Calculated properties

1. monoclinic TiW2VO8 (Cm, #8): PET-OMat-S (machine-learned potential) cell volume 323.5 Å³, number of formula units Z 2, volume per atom 13.48 Å³